| crystal | symmetry | theory | result |
|---|---|---|---|
| Sr₄Th₃ZrN₈ | R3̄m, no. 166 | r2SCAN meta-GGA | dNN(Zr–N) 2.36 Å; dNN(Th–N) 2.46 Å; dNN(Sr–N) 2.71 Å |
| CsBa₂Cr₂H₁₁ | I4/mmm, no. 139 | r2SCAN meta-GGA | dNN(Cr–H) 1.73 Å; dNN(Ba–H) 2.72 Å; dNN(Cs–H) 3.10 Å |
| La₂AgSi | Amm2, no. 38 | r2SCAN meta-GGA | dNN(Ag–Si) 2.75 Å; dNN(La–Si) 3.20 Å; dNN(La–Ag) 3.22 Å |
| Ag₇Zn₂Al₃ | P2/m, no. 10 | r2SCAN meta-GGA | Ag–Ag nearest-neighbor distance 2.61 Å; dNN(Ag–Zn) 2.66 Å; dNN(Ag–Al) 2.77 Å |
| ScNi₈P₂ | C2/m, no. 12 | r2SCAN meta-GGA | dNN(Ni–P) 2.13 Å; dNN(Sc–P) 2.81 Å |
| Gd₃BiO₇ | Cmcm, no. 63 | r2SCAN meta-GGA | dNN(Bi–O) 2.08 Å; dNN(Gd–O) 2.25 Å |
| Cs5LiSb2 | P63/mmc | r²SCAN+rVV10 | dNN(Li–Sb) 2.62 Å; dNN(Cs–Li) 3.78 Å; dNN(Cs–Sb) 3.79 Å |
| KPbCo₂Br₈ | R3̄, no. 148 | r²SCAN+U+rVV10 | dNN(Co–Br) 2.35 Å; dNN(Pb–Br) 2.93 Å; dNN(K–Br) 3.70 Å |
| TiCo₆Al₅ | Cmmm, no. 65 | r2SCAN meta-GGA | dNN(Co–Al) 2.47 Å; dNN(Ti–Co) 2.48 Å |
| AgPuCl₆ | R3̄, no. 148 | r²SCAN+U | dNN(Pu–Cl) 2.54 Å; dNN(Ag–Cl) 2.67 Å |
| Sr2Rh12Si7 | P-6 | r2SCAN meta-GGA | dNN(Rh–Si) 2.30 Å; dNN(Sr–Si) 3.12 Å |
| WMnRhIr | Pmmm, no. 47 | r2SCAN meta-GGA | dNN(Mn–Rh) 2.69 Å; dNN(W–Ir) 2.69 Å |
| CaCo₃(P₂O₇)₂ | P2₁/c, no. 14 | r²SCAN+U | dNN(P–O) 1.51 Å; dNN(Co–O) 2.07 Å; dNN(Ca–O) 2.44 Å |
| Ac₂ONF | P3m1, no. 156 | r2SCAN meta-GGA | dNN(Ac–N) 2.42 Å; dNN(Ac–O) 2.48 Å; dNN(Ac–F) 2.83 Å |
| ThPuCl6 | R-3 | r²SCAN+rVV10 | dNN(Th–Cl) 2.70 Å; dNN(Pu–Cl) 2.83 Å |
| NbV4Fe5 | P4/mmm | r2SCAN meta-GGA | dNN(V–Fe) 2.49 Å; dNN(Nb–Fe) 2.71 Å |
| Np2ClF6 | Immm | r²SCAN+U | dNN(Np–F) 2.30 Å; dNN(Np–Cl) 2.74 Å |
| Nb₄CN | C2/m, no. 12 | r2SCAN meta-GGA | dNN(Nb–C) 2.18 Å; dNN(Nb–N) 2.18 Å |
| Co₆Al₁₉ | C2/m, no. 12 | r2SCAN meta-GGA | dNN(Co–Al) 2.22 Å |
| BaNiSb | P2₁3, no. 198 | r²SCAN+rVV10 | dNN(Ni–Sb) 2.47 Å; dNN(Ba–Ni) 3.18 Å |
| Sc₂ZrZn₆ | P6/mmm, no. 191 | r2SCAN meta-GGA | Zn–Zn nearest-neighbor distance 2.48 Å; dNN(Sc–Zn) 2.95 Å; dNN(Zr–Zn) 2.95 Å |
| AgB₂O₄ | I4̄2d, no. 122 | r2SCAN meta-GGA | dNN(B–O) 1.45 Å; dNN(Ag–O) 2.08 Å |
| La₄GaSb | C2/c, no. 15 | r2SCAN meta-GGA | Ga–Ga nearest-neighbor distance 3.15 Å; La–La nearest-neighbor distance 3.18 Å; dNN(La–Ga) 3.21 Å; dNN(La–Sb) 3.32 Å |
| CrPd₉In₂ | P4/mmm, no. 123 | r2SCAN meta-GGA | dNN(Cr–Pd) 2.74 Å; Pd–Pd nearest-neighbor distance 2.74 Å; dNN(Pd–In) 2.80 Å |